According to DFT (r2SCAN), Ti$_{2}$VCo (Fm$\bar{3}$m) has an unscreened free-electron (Drude) plasma energy of 3.51 eV, a lowest plasmon energy of 9.38 eV, an absorptance averaged over the solar spectrum in the opaque limit of 46 %, a T$_{vis}$ of a 10 nm film of 15 % and a mean imaginary part of the interband dielectric function from 800 to 2500 nm of 22. According to DFT (r2SCAN), Zr$_{5}$ZnSi$_{3}$ (P6$_{3}$/mcm) has an unscreened free-electron (Drude) plasma energy of 3.07 eV, a smallest principal value of unscreened ħω_p of 2.04 eV, a lowest plasmon energy of 17.09 eV, an absorptance averaged over the solar spectrum in the opaque limit of 47 %, a T$_{vis}$ of a 10 nm film of 24 % and a width of the photon-energy range with hyperbolic dispersion of 0.00 eV. According to DFT (r2SCAN), Ca$_{6}$SbO$_{8}$ (Fm$\bar{3}$m) has an unscreened free-electron (Drude) plasma energy of 1.87 eV, a lowest plasmon energy of 0.93 eV, an onset of interband transitions of 2.13 eV, an above-plasmon transparency window width of 1.20 eV, an absorptance averaged over the solar spectrum in the opaque limit of 85 % and a T$_{vis}$ of a 10 nm film of 86 %. At the DFT (r2SCAN) level, La$_{2}$Rh$_{4}$P$_{3}$ (I$\bar{4}$m2) shows an unscreened free-electron (Drude) plasma energy of 2.14 eV, a smallest principal value of unscreened ħω_p of 1.17 eV, a lowest plasmon energy of 15.46 eV, an absorptance averaged over the solar spectrum in the opaque limit of 49 %, a T$_{vis}$ of a 10 nm film of 28 % and a width of the photon-energy range with hyperbolic dispersion of 0.00 eV. According to DFT (r2SCAN), CaAu$_{2}$P (Cm) has an unscreened free-electron (Drude) plasma energy of 3.48 eV, a smallest principal value of unscreened ħω_p of 2.69 eV, a lowest plasmon energy of 11.64 eV, an absorptance averaged over the solar spectrum in the opaque limit of 61 %, a T$_{vis}$ of a 10 nm film of 49 % and a width of the photon-energy range with hyperbolic dispersion of 0.07 eV. According to DFT (r2SCAN), Pd$_{6}$AuIn (P$\bar{6}$m2) has an unscreened free-electron (Drude) plasma energy of 4.59 eV, a smallest principal value of unscreened ħω_p of 3.97 eV, a plasmonic quality factor −ε$_{1}$/ε$_{2}$ at 633 nm of 0.50, an absorptance averaged over the solar spectrum in the opaque limit of 35 %, a T$_{vis}$ of a 10 nm film of 28 % and a width of the photon-energy range with hyperbolic dispersion of 0.00 eV. At the r2SCAN+rVV10 level, InGe$_{6}$Se$_{8}$ (R$\bar{3}$) shows an unscreened free-electron (Drude) plasma energy of 1.37 eV, a smallest principal value of unscreened ħω_p of 1.08 eV, a lowest plasmon energy of 0.82 eV, an above-plasmon transparency window width of 0.00 eV, an absorptance averaged over the solar spectrum in the opaque limit of 65 % and a T$_{vis}$ of a 10 nm film of 36 %. At the DFT (r2SCAN) level, HfTiAl (P63/mmc) shows an unscreened free-electron (Drude) plasma energy of 3.51 eV, a smallest principal value of unscreened ħω_p of 3.23 eV, a lowest plasmon energy of 16.74 eV, an absorptance averaged over the solar spectrum in the opaque limit of 46 %, a T$_{vis}$ of a 10 nm film of 22 % and a width of the photon-energy range with hyperbolic dispersion of 0.00 eV. According to DFT (r2SCAN), Zr$_{5}$In$_{2}$C$_{3}$ (R$\bar{3}$m) has an unscreened free-electron (Drude) plasma energy of 3.56 eV, a smallest principal value of unscreened ħω_p of 1.43 eV, a lowest plasmon energy of 15.78 eV, an absorptance averaged over the solar spectrum in the opaque limit of 49 %, a T$_{vis}$ of a 10 nm film of 25 % and a width of the photon-energy range with hyperbolic dispersion of 0.00 eV. At the DFT (r2SCAN) level, RhPtSb$_{2}$ (P$\bar{3}$m1) shows an unscreened free-electron (Drude) plasma energy of 6.29 eV, a smallest principal value of unscreened ħω_p of 5.89 eV, a lowest plasmon energy of 17.63 eV, a plasmonic quality factor −ε$_{1}$/ε$_{2}$ at 633 nm of 0.56, an absorptance averaged over the solar spectrum in the opaque limit of 35 % and a T$_{vis}$ of a 10 nm film of 31 %. At the DFT (r2SCAN) level, Mn$_{2}$FeAuN (P4/mmm) shows an unscreened free-electron (Drude) plasma energy of 3.36 eV, a smallest principal value of unscreened ħω_p of 3.24 eV, a lowest plasmon energy of 21.11 eV, an absorptance averaged over the solar spectrum in the opaque limit of 51 %, a T$_{vis}$ of a 10 nm film of 28 % and a width of the photon-energy range with hyperbolic dispersion of 0.00 eV. According to DFT (r2SCAN), TaRhGa (P-6m2) has an unscreened free-electron (Drude) plasma energy of 5.77 eV, a smallest principal value of unscreened ħω_p of 4.81 eV, a lowest plasmon energy of 14.10 eV, an absorptance averaged over the solar spectrum in the opaque limit of 45 %, a T$_{vis}$ of a 10 nm film of 17 % and a width of the photon-energy range with hyperbolic dispersion of 0.00 eV. According to DFT (r2SCAN), Ca$_{2}$IrGe$_{3}$ (Fmmm) has an unscreened free-electron (Drude) plasma energy of 3.24 eV, a smallest principal value of unscreened ħω_p of 2.00 eV, a lowest plasmon energy of 14.72 eV, a plasmonic quality factor −ε$_{1}$/ε$_{2}$ at 633 nm of 0.15, an absorptance averaged over the solar spectrum in the opaque limit of 52 % and a T$_{vis}$ of a 10 nm film of 41 %. According to DFT (r2SCAN), BaMg$_{4}$Sn$_{2}$ (P4$_{2}$/mnm) has an unscreened free-electron (Drude) plasma energy of 2.87 eV, a smallest principal value of unscreened ħω_p of 2.59 eV, a lowest plasmon energy of 11.18 eV, an absorptance averaged over the solar spectrum in the opaque limit of 42 %, a T$_{vis}$ of a 10 nm film of 19 % and a width of the photon-energy range with hyperbolic dispersion of 0.00 eV. At the DFT (r2SCAN) level, AgGaAl (P3m1) shows an unscreened free-electron (Drude) plasma energy of 7.71 eV, a smallest principal value of unscreened ħω_p of 5.70 eV, a lowest plasmon energy of 12.38 eV, a plasmonic quality factor −ε$_{1}$/ε$_{2}$ at 633 nm of 0.77, an absorptance averaged over the solar spectrum in the opaque limit of 21 % and a T$_{vis}$ of a 10 nm film of 13 %. At the DFT (r2SCAN) level, ScZrZn (I4mm) shows an unscreened free-electron (Drude) plasma energy of 2.96 eV, a smallest principal value of unscreened ħω_p of 1.94 eV, a lowest plasmon energy of 14.42 eV, an absorptance averaged over the solar spectrum in the opaque limit of 42 %, a T$_{vis}$ of a 10 nm film of 23 % and a width of the photon-energy range with hyperbolic dispersion of 0.00 eV. At the DFT (r2SCAN) level, LaY$_{2}$Ag (P4/mmm) shows an unscreened free-electron (Drude) plasma energy of 3.27 eV, a smallest principal value of unscreened ħω_p of 2.50 eV, a lowest plasmon energy of 11.13 eV, a plasmonic quality factor −ε$_{1}$/ε$_{2}$ at 633 nm of 0.32, an absorptance averaged over the solar spectrum in the opaque limit of 39 % and a T$_{vis}$ of a 10 nm film of 28 %. According to DFT (r2SCAN), Mg$_{3}$Pd$_{4}$In (I4/mmm) has an unscreened free-electron (Drude) plasma energy of 7.38 eV, a smallest principal value of unscreened ħω_p of 7.30 eV, a plasmonic quality factor −ε$_{1}$/ε$_{2}$ at 633 nm of 1.5, an absorptance averaged over the solar spectrum in the opaque limit of 24 %, a T$_{vis}$ of a 10 nm film of 51 % and a mean imaginary part of the interband dielectric function from 800 to 2500 nm of 9.0. At the DFT (r2SCAN) level, Mg8IrBi2 (No. 12) shows an unscreened free-electron (Drude) plasma energy of 4.11 eV, a smallest principal value of unscreened ħω_p of 3.16 eV, a lowest plasmon energy of 12.33 eV, an absorptance averaged over the solar spectrum in the opaque limit of 39 %, a T$_{vis}$ of a 10 nm film of 15 % and a width of the photon-energy range with hyperbolic dispersion of 0.00 eV. At the DFT (r2SCAN) level, Sc$_{6}$CoIn$_{2}$ (P$\bar{6}$2m) shows an unscreened free-electron (Drude) plasma energy of 2.63 eV, a smallest principal value of unscreened ħω_p of 1.60 eV, a lowest plasmon energy of 13.14 eV, a plasmonic quality factor −ε$_{1}$/ε$_{2}$ at 633 nm of 0.01, an absorptance averaged over the solar spectrum in the opaque limit of 49 % and a T$_{vis}$ of a 10 nm film of 34 %. At the DFT (r2SCAN) level, KPt2Pb2 (C2/m) shows an unscreened free-electron (Drude) plasma energy of 3.82 eV, a smallest principal value of unscreened ħω_p of 2.99 eV, a lowest plasmon energy of 10.74 eV, a plasmonic quality factor −ε$_{1}$/ε$_{2}$ at 633 nm of 0.29, an absorptance averaged over the solar spectrum in the opaque limit of 43 % and a T$_{vis}$ of a 10 nm film of 33 %. At the DFT (r2SCAN) level, ordered In$_{0.625}$Ga$_{0.375}$ (Cmmm) shows an unscreened free-electron (Drude) plasma energy of 9.52 eV, a smallest principal value of unscreened ħω_p of 8.91 eV, a lowest plasmon energy of 11.79 eV, a plasmonic quality factor −ε$_{1}$/ε$_{2}$ at 633 nm of 3.0, an absorptance averaged over the solar spectrum in the opaque limit of 8 % and a T$_{vis}$ of a 10 nm film of 12 %. At the DFT (r2SCAN) level, ZrCo$_{3}$B (Pm$\bar{3}$m) shows an unscreened free-electron (Drude) plasma energy of 1.59 eV, a lowest plasmon energy of 15.16 eV, an absorptance averaged over the solar spectrum in the opaque limit of 46 %, a T$_{vis}$ of a 10 nm film of 18 % and a mean imaginary part of the interband dielectric function from 800 to 2500 nm of 33. At the DFT (r2SCAN) level, BaLa$_{2}$Ag$_{2}$In$_{2}$ (R$\bar{3}$m) shows an unscreened free-electron (Drude) plasma energy of 2.23 eV, a smallest principal value of unscreened ħω_p of 2.05 eV, a lowest plasmon energy of 10.48 eV, a plasmonic quality factor −ε$_{1}$/ε$_{2}$ at 633 nm of 0.12, an absorptance averaged over the solar spectrum in the opaque limit of 47 % and a T$_{vis}$ of a 10 nm film of 27 %.